Calculations on a calcium-for-gallium substitution next to a chlorine-for-oxygen substitution in monoclinic Ga2O3 with HSE06 yield a net spin magnetic moment m_s at defect charge +2 of 2 Bohr magnetons, a net spin magnetic moment m_s at defect charge +1 of 1 Bohr magnetons and a net spin magnetic moment m_s at defect charge 0 of 0 Bohr magnetons. With HSE06, we obtain for a nitrogen-for-oxygen substitution next to a zinc vacancy defect in ZnGaInO4 (space group P2/m) (ordered mixed crystal) (remark: N_O–v_Zn can rearrange into a lower defect) a net spin magnetic moment m_s at defect charge -2 of 1 Bohr magnetons.